DFT results

Within DFT-r2SCAN, tetragonal intermetallic Ba₆MgIn (I4/mmm) is found to have an interstitial electron count per f.u. of 0.17.
Ti8CoAg3 (P4/mmm) was studied in DFT-r2SCAN, where its interstitial electron count per f.u. equals 0.62.